Calculated properties

r2SCAN shifted to the HSE06 gap predicts that SrThV2O8 [I-4m2] has a n(0) of 2.00, a high-frequency dielectric constant ε∞ of 3.99, a refractive index n (λ = 589 nm) of 2.05, an optical anisotropy Δn in the long-wavelength limit of 0.165, a double refraction for 589 nm light of 0.179 and an Abbe number (νd) of 27.
r2SCAN+rVV10 predicts that La4ZrP5 [I4, #79] has an interband contribution to ε2 at 3 eV of 9.3 and an interband contribution to ε2 at 5 eV of 7.9.